Computed values

* intermetallic Sc4Co3In16 [P4/mmm]: r2SCAN meta-GGA cell volume (23 atoms) 488.8 Å³
* Sr2CaSnSe4 [Cm]: r2SCAN meta-GGA cell volume (32 atoms) 937.3 Å³
* intermetallic TaNb2Mo3 [I4/mmm]: DFT (PBEsol) cell volume (Z = 4) 391.2 Å³
* Ba4AsSbBr2 [P2/m]: r2SCAN meta-GGA cell volume (Z = 1) 327.6 Å³